{"formula": "tetragonal AlNaS6Sn2", "sg": "I-42d", "xc": "r²SCAN", "conventional cell volume (40 atoms) [Å³]": 1089, "volume per atom [Å³]": 27.23}
{"formula": "rhombohedral HfN8Sc3Zr4", "sg": "R-3m", "xc": "r²SCAN", "conventional cell volume (hexagonal axes) [Å³]": 563.0, "number of formula units Z": 3}
{"formula": "tetragonal CrO6W", "sg": "P4/mmm", "xc": "MACE-MPA-0 (machine-learned potential)", "conventional cell volume (8 atoms) [Å³]": 109.2, "volume per atom [Å³]": 13.65}
{"formula": "tetragonal Ga6RhSr", "sg": "P4/mmm", "xc": "r²SCAN+SOC", "conventional cell volume [Å³]": 152.9, "number of formula units Z": 1}
{"formula": "orthorhombic C3Hf3NZr", "sg": "Amm2", "xc": "PET-MAD-S 1.6 (machine-learned potential)", "conventional cell volume (Z = 2) [Å³]": 198.9}
{"formula": "rhombohedral CdS3Te2Zn4", "sg": "R3m", "xc": "PET-OMAD-S (machine-learned potential)", "conventional cell volume (hexagonal axes) [Å³]": 711.3, "number of formula units Z": 3, "volume per atom [Å³]": 23.71}
{"formula": "rhombohedral Mo3NbTa", "sg": "R3m", "xc": "PET-OMat-S (machine-learned potential)", "conventional cell volume (hexagonal axes) [Å³]": 250.2, "number of formula units Z": 3}
{"formula": "monoclinic As2BaInLi", "sg": "P2/m", "xc": "HSE", "conventional cell volume [Å³]": 267.5, "number of formula units Z": 2, "volume per atom [Å³]": 26.75}
{"formula": "orthorhombic GeMg2O4", "sg": "Cmc21", "xc": "rigid-ion Morse (force field)", "conventional cell volume (Z = 4) [Å³]": 269.6}
{"formula": "monoclinic CoPdRhY4", "sg": "P2/m", "xc": "HSEsol+SOC", "conventional cell volume (Z = 2) [Å³]": 302.0}
{"formula": "triclinic AlFe3InSi3", "sg": "P-1", "xc": "HSE", "conventional cell volume (16 atoms) [Å³]": 201.3}
{"formula": "In5Al3N8", "sg": "Cm", "xc": "r²SCAN+rVV10", "conventional cell volume [Å³]": 427.5, "number of formula units Z": 2, "volume per atom [Å³]": 13.36}
{"formula": "tetragonal Ca2Ge4Mg3Pb2Se16Tl2", "sg": "I-42d", "xc": "HSE", "conventional cell volume (Z = 4) [Å³]": 3180, "volume per atom [Å³]": 27.41}
{"formula": "rhombohedral B2Nb3Ni7", "sg": "R-3m", "xc": "r²SCAN", "conventional cell volume (hexagonal axes) [Å³]": 411.5, "number of formula units Z": 3, "volume per atom [Å³]": 11.43}
{"formula": "KF", "sg": "Fm-3m", "xc": "PBEsol+D3(BJ)", "conventional cell volume [Å³]": 143.2, "number of atoms in the cell": 8}
{"formula": "tetragonal CuTiW", "sg": "I4mm", "xc": "MS0", "conventional cell volume [Å³]": 86.57, "number of atoms in the cell": 6, "volume per atom [Å³]": 14.43}
{"formula": "tetragonal Al3Ru2", "sg": "I4/mmm", "xc": "r²SCAN", "conventional cell volume (Z = 2) [Å³]": 135.1, "volume per atom [Å³]": 13.51}
{"formula": "monoclinic NaSb", "sg": "P21/c", "xc": "revPBE+D3", "conventional cell volume [Å³]": 437.0, "number of formula units Z": 8}
{"formula": "tetragonal AsBaPPd2", "sg": "P4mm", "xc": "GGA-PBE", "conventional cell volume (Z = 1) [Å³]": 109.7}
{"formula": "cubic BCaIr3", "sg": "Pm-3m", "xc": "SevenNet-l3i5 (machine-learned potential)", "conventional cell volume (5 atoms) [Å³]": 75.97}
{"formula": "tetragonal Ba2HfS6Ti", "sg": "P4mm", "xc": "TM", "conventional cell volume [Å³]": 233.4, "number of formula units Z": 1}
{"formula": "cubic Al2FeRh", "sg": "Fm-3m", "xc": "GGA-PBE", "conventional cell volume [Å³]": 204.2, "number of formula units Z": 4, "volume per atom [Å³]": 12.76}
{"formula": "Ba2LaPdO6", "sg": "Fm-3m", "xc": "MACE-MPA-0 (machine-learned potential)", "conventional cell volume [Å³]": 647.3, "number of atoms in the cell": 40, "volume per atom [Å³]": 16.18}
{"formula": "trigonal Sb", "sg": "P-3m1", "xc": "r²SCAN+rVV10", "conventional cell volume [Å³]": 68.58, "number of atoms in the cell": 2}